With PBE, we obtain for praseodymium cobalt boride (Pr<sub>3</sub>Co<sub>11</sub>B<sub>4</sub>) (space group P6/mmm) a unit cell volume of 223.9 Å³, a number of formula units Z of 1 and a volume per atom of 12.44 Å³. With SevenNet-0+D3(BJ) (machine-learned potential), we obtain for Ag<sub>2</sub>Se<sub>2</sub>SiTe (space group Cmc2<sub>1</sub>) (remark: doubtful: it relaxed to a cell whose proportions differ from the given one's by over 8%) a unit cell volume (Z = 4) of 612.1 Å³.